Simulation summary

Crystal  Symmetry  System  Method  Remark  Result
La2Zn2O5  Pnma  Ho on La's site, in the growth that favours it most  r2SCAN with HSE06 band edges  -  formation energy with Fermi level at valence band top (charge 0) 0.49 eV
Al5As3S3  Pmm2, orthorhombic  V_{As} center, 1c site (0.5, 0, 0.26), most favorable growth conditions for this defect  r2SCAN with HSE06 band edges  further charges may be stable  formation energy with Fermi level at valence band top (charge -3) 8.67 eV
NaPbB5O9  P2_1/c, monoclinic  V_{O} center, 4e site, x = 0.43, y = 0.63, z = 0.73, in the growth limit that most favours the defect  r2SCAN with HSE06 band edges  further charges may be stable  formation energy with Fermi level at valence band top (charge +2) -3.53 eV; formation energy with Fermi level at valence band top (charge +1) 0.24 eV; formation energy with Fermi level at valence band top (charge 0) 3.09 eV
Zn2SeS  R3m  interstitial S, in the growth that favours it most  r2SCAN with HSE06 band edges  -  formation energy with Fermi level at valence band top (charge +2) 2.37 eV; formation energy with Fermi level at valence band top (charge +1) 2.05 eV; formation energy with Fermi level at valence band top (charge 0) 2.35 eV; formation energy with Fermi level at valence band top (charge -2) 7.64 eV
trirutile Bi2MgO6  -  Al_{Mg} center, Δμ from equilibrium with the host's decomposition products  r2SCAN with HSE06 band edges  further charges may be stable  formation energy with Fermi level at valence band top (charge +1) -1.09 eV
orthorhombic SrSnO3  Pnma, orthorhombic  Al_{Sn} center, in the growth environment that most promotes this defect  r2SCAN with HSE06 band edges  further charges may be stable  formation energy with Fermi level at valence band top (charge -1) 2.75 eV
BiAsO4  P21/c  As vacancy, in the growth that favours it most  r2SCAN with HSE06 band edges  -  formation energy with Fermi level at valence band top (charge +2) 0.89 eV; formation energy with Fermi level at valence band top (charge 0) 4.71 eV; formation energy with Fermi level at valence band top (charge -1) 6.42 eV; formation energy with Fermi level at valence band top (charge -2) 8.97 eV; formation energy with Fermi level at valence band top (charge -3) 11.61 eV; formation energy with Fermi level at valence band top (charge -5) 15.79 eV
Se2S  C2, monoclinic  V_{S} center, in the growth environment that most promotes this defect  r2SCAN+rVV10 with HSE06 band edges  From another starting structure this defect rearranged the whole cell, so a lower form exists, its energies are upper limits, and its levels may be wrong  formation energy with Fermi level at valence band top (charge +2) 1.17 eV; formation energy with Fermi level at valence band top (charge +1) 0.96 eV; formation energy with Fermi level at valence band top (charge 0) 1.15 eV; formation energy with Fermi level at valence band top (charge -1) 2.03 eV; formation energy with Fermi level at valence band top (charge -2) 3.46 eV
MgHg2Te3  Cmc2_1, orthorhombic  V_{Hg} center, in the growth environment that most promotes this defect  r2SCAN+rVV10 with HSE06 band edges  -  formation energy with Fermi level at valence band top (charge +2) 1.25 eV; formation energy with Fermi level at valence band top (charge +1) 1.93 eV; formation energy with Fermi level at valence band top (charge 0) 1.66 eV; formation energy with Fermi level at valence band top (charge -1) 2.09 eV; formation energy with Fermi level at valence band top (charge -2) 2.29 eV
ordered InAs0.5P0.5  P-4m2, tetragonal  Sn_{In} center, in the growth environment that most promotes this defect  r2SCAN+rVV10 with HSE06 band edges  -  formation energy with Fermi level at valence band top (charge +1) -0.58 eV; formation energy with Fermi level at valence band top (charge 0) 0.30 eV
Y3CuSiS7  P6_3, hexagonal  Mg_{Cu} center, in the growth environment that most promotes this defect  r2SCAN with HSE06 band edges  further charges may be stable  formation energy with Fermi level at valence band top (charge +1) -0.65 eV; formation energy with Fermi level at valence band top (charge 0) 2.06 eV
4H-SiC  P63mc  Al on Si's site, site 2b at 1/3 2/3 0.25, in the growth that favours it most  r2SCAN with HSE06 band edges  further charges may be stable  formation energy with Fermi level at valence band top (charge 0) 1.89 eV; formation energy with Fermi level at valence band top (charge -1) 2.13 eV